When LaScPt (space group P4/nmm) is calculated with r2SCAN+rVV10, the net magnetic moment is 0.00 μB per atom.
We ran r2SCAN on the point defect $\mathrm{V_{Zn}}$[0] in Ca$_2$MgZn$_5$ (space group Cmcm) (Zn-rich growth conditions, 4c site at fractional coordinates (0, 0.39, 0.25)) (remark: ends as Mg on Zn's site beside a vacancy of Mg) and found that its unrelaxed formation energy is 1.21 eV.
We ran r2SCAN on Na$_2$SrPuS$_4$ (space group P2/m) and found that its electron mass (along b) is 2.4 m_e, its electron mass (along c) is 2.5 m_e and its electron mass (normal to the bc plane) is 32 m_e.
We ran r2SCAN on YSc$_2$ZrN$_4$ (space group P2/m) and found that its electrons per atom (filled shells, Y 4d) is 1.6, its band centre from the Fermi level (filled shells, Y 4d) is -4.03 eV, its electrons per atom (filled shells, Sc 3d) is 1.4, its band centre from the Fermi level (filled shells, Sc 3d) is -3.74 eV, its electrons per atom (filled shells, Zr 4d) is 2.2 and its band centre from the Fermi level (filled shells, Zr 4d) is -4.20 eV.
We ran r2SCAN with HSE06 band edges on the point defect $\mathrm{Zn_{Mg}}$ in MgZnO$_2$ (space group R-3m) (optimal growth conditions for forming the defect) and found that its formation energy with Fermi level in mid gap is 0.30 eV.
We ran r2SCAN+U+rVV10 on LiSrMnBr$_6$ (space group P312) and found that its formation energy is -1.52 eV per atom.
When RhTeS (space group P2$_1$/c) is calculated with r2SCAN, the interband ε2 (3 eV) is 18 and the interband ε2 (5 eV) is 7.1.
When Yb$_2$Ag$_7$ (space group Cmcm) is calculated with r2SCAN, the volume is 20.1 Å³ per atom.
We ran r2SCAN+rVV10 on C18H13N3 (space group P-1) and found that its energy above hull is 213 meV/atom, its cohesive energy is 5.35 eV/atom and its density is 1.39 g/cm³.
We ran r2SCAN shifted to the HSE06 gap on CaMg$_2$AsP (space group P3m1) and found that its calculated onset above band gap is 0.84 eV, its onset of direct absorption at 10 per μm is 3.04 eV, its direct absorption at 589 nm is 0.00 per μm and its efficiency of an ideal solar cell 0.5 μm thick by direct absorption is 4.3 %.
We ran r2SCAN+rVV10 on P-3m1 Ni2In3(10-10) on Pna21 BeSiN2(010) and found that its shortest distance across is 1.91 Å and its interface dipole is -0.537 eV.
We ran PBEsol on Pt$_3$Cu$_2$ZnH$_2$ (space group P4/mmm) and found that its bulk modulus is 206 GPa.